First-principles data

According to r2SCAN+U+rVV10, rhombohedral Co2ClF3 (space group R-3m) (remark: the magnetic order is undecided) has a magnetic moment per atom of 1.0 μB/atom. At the r2SCAN+rVV10 level, orthorhombic Rb3Cu5Se5 (space group C2221) shows a magnetic moment per atom of 0.0 μB/atom. At the r²SCAN level, rhombohedral Ba3Ag2 (space group R-3) shows a magnetic moment per atom of 0.1 μB/atom. At the r²SCAN level, Sr2Mg7 (space group R-3m) shows a magnetic moment per atom of 0.0 μB/atom.